First-principles data

We ran r2SCAN meta-GGA on Mg2GaVO6 (R3) (at 600 K) and found that its upper cut-off frequency enclosing 50% of the integrated spectral thermal conductivity κ(ω) for 100 nm grains is 84 1/cm and its upper cut-off frequency enclosing 90% of the integrated spectral thermal conductivity κ(ω) for 100 nm grains is 360 1/cm.
When zeta-Fe2N-type V₂C (at 300 K) is calculated with r2SCAN meta-GGA, the upper cut-off frequency enclosing 50% of the integrated spectral thermal conductivity κ(ω) for 100 nm grains is 171 1/cm and the upper cut-off frequency enclosing 90% of the integrated spectral thermal conductivity κ(ω) for 100 nm grains is 274 1/cm.
We ran r²SCAN+rVV10 on TiHf₂S₆ (C2/m) (at 300 K) and found that its upper cut-off frequency enclosing 50% of the integrated spectral thermal conductivity κ(ω) for 100 nm grains is 47 1/cm and its upper cut-off frequency enclosing 90% of the integrated spectral thermal conductivity κ(ω) for 100 nm grains is 136 1/cm.
When PtCuBi₂O₆ (P2₁/c) (at 300 K) is calculated with r2SCAN meta-GGA, the upper cut-off frequency enclosing 50% of the integrated spectral thermal conductivity κ(ω) for 100 nm grains is 53 1/cm and the upper cut-off frequency enclosing 90% of the integrated spectral thermal conductivity κ(ω) for 100 nm grains is 164 1/cm.
We ran r2SCAN meta-GGA on InAgSiS₄ (I-4) (at 600 K) and found that its upper cut-off frequency enclosing 50% of the integrated spectral thermal conductivity κ(ω) for 100 nm grains is 30 1/cm and its upper cut-off frequency enclosing 90% of the integrated spectral thermal conductivity κ(ω) for 100 nm grains is 83 1/cm.
When inverse spinel Mg2SnO4 (Imma) (at 600 K) is calculated with r2SCAN meta-GGA, the upper cut-off frequency enclosing 50% of the integrated spectral thermal conductivity κ(ω) for 100 nm grains is 105 1/cm and the upper cut-off frequency enclosing 90% of the integrated spectral thermal conductivity κ(ω) for 100 nm grains is 319 1/cm.
We ran r2SCAN meta-GGA on SnCr₄Se₈ (F-43m) (at 600 K) and found that its upper cut-off frequency enclosing 50% of the integrated spectral thermal conductivity κ(ω) for 100 nm grains is 46 1/cm and its upper cut-off frequency enclosing 90% of the integrated spectral thermal conductivity κ(ω) for 100 nm grains is 94 1/cm.
We ran r2SCAN meta-GGA on FeCuSe₂ (P-42m) (at 300 K) and found that its upper cut-off frequency enclosing 50% of the integrated spectral thermal conductivity κ(ω) for 100 nm grains is 38 1/cm and its upper cut-off frequency enclosing 90% of the integrated spectral thermal conductivity κ(ω) for 100 nm grains is 76 1/cm.
We ran r²SCAN+U on TiCoTeO₆ (P-31c) (at 300 K) and found that its upper cut-off frequency enclosing 50% of the integrated spectral thermal conductivity κ(ω) for 100 nm grains is 92 1/cm and its upper cut-off frequency enclosing 90% of the integrated spectral thermal conductivity κ(ω) for 100 nm grains is 272 1/cm.
When inverse trirutile MoCr₂O₆ (at 600 K) is calculated with r²SCAN+U, the upper cut-off frequency enclosing 50% of the integrated spectral thermal conductivity κ(ω) for 100 nm grains is 126 1/cm and the upper cut-off frequency enclosing 90% of the integrated spectral thermal conductivity κ(ω) for 100 nm grains is 309 1/cm.
When monoclinic BaCO₃ (P2₁/m) (at 300 K) is calculated with r2SCAN meta-GGA, the upper cut-off frequency enclosing 50% of the integrated spectral thermal conductivity κ(ω) for 100 nm grains is 56 1/cm.
We ran r²SCAN+rVV10 on AuCN (P6mm) (at 300 K) and found that its upper cut-off frequency enclosing 50% of the integrated spectral thermal conductivity κ(ω) for 100 nm grains is 136 1/cm and its upper cut-off frequency enclosing 90% of the integrated spectral thermal conductivity κ(ω) for 100 nm grains is 202 1/cm.